Computed values

With r2SCAN, we obtain for Ca4IrZn3 (space group Pmm2) an interband ε_2 at 0.5 eV of 77, an interband ε_2 at 0.75 eV of 38, an interband ε_2 at 1 eV of 29, an interband ε_2 at 1.25 eV of 22, an interband ε_2 at 1.5 eV of 15 and an interband ε_2 at 2 eV of 11.
Calculations on triclinic MgNiP2O7 (space group P-1) with r2SCAN+U yield a modulus of rigidity of 63.4 GPa, a tensile modulus of 162 GPa, a Poisson's ratio of 0.28, a volumetric mass density of 3.59 g/cc, a bulk modulus of elasticity of 114 GPa and an A^U of 0.87.
With r2SCAN, we obtain for ZrNiZn2 (space group Cmcm) a formation energy per atom of -0.36 eV/atom.
Calculations on LaZnPO (space group P4/nmm) with r2SCAN yield a bulk-to-shear modulus ratio of 1.79, a longitudinal wave velocity of 4.93 km s⁻¹, a transverse acoustic velocity of 2.79 km s⁻¹, a mean sound velocity v_m of 3.10 km s⁻¹, a T_D of 351 K and a minimum lattice thermal conductivity κ_min of 0.85 W m⁻¹ K⁻¹.
With r2SCAN+rVV10, we obtain for orthorhombic Sc6GaS4 (space group Cmcm) a formation energy per atom of -1.74 eV/atom.
With r2SCAN, we obtain for rhombohedral Ca2Rh3As (space group R-3m) a nearest-neighbour Rh–As distance of 2.55 Å and a nearest-neighbour Ca–Rh distance of 2.93 Å.
With DD-r2SCANH, we obtain for orthorhombic CaMgSe2 (space group Cmcm) a calculated band gap of 3.95 eV.
Calculations on cubic Y4NiAl12 (space group Im-3m) with r2SCAN (remark: metallic, and in good metals electrons carry most of the heat) yield a bulk-to-shear modulus ratio of 1.22, a longitudinal wave velocity of 6.84 km s⁻¹, a transverse acoustic velocity of 4.28 km s⁻¹, a mean sound velocity v_m of 4.71 km s⁻¹, a T_D of 531 K and a minimum lattice thermal conductivity κ_min of 1.2 W m⁻¹ K⁻¹.
Calculations on orthorhombic Ta5V (space group Cmmm) with r2SCAN yield a lowest zone-centre optic mode frequency (negative when imaginary) of 79.23 1/cm.
With r2SCAN, we obtain for CaBeAsF (space group P4/nmm) an ab-plane hole mass of 0.29 m_0 and a hole effective mass along c of 32 m_0.
With r2SCAN, we obtain for rhombohedral Ba2SrPt9 (space group R-3m) an interband ε_2 at 3 eV of 12 and an interband ε_2 at 5 eV of 6.0.
With HSE06, we obtain for hydrogen at an interstitial site in β-molybdenum disilicide a (1+/0) donor level above the valence band of 0.54 eV and a (1+/0) donor level below the conduction band of 0.00 eV.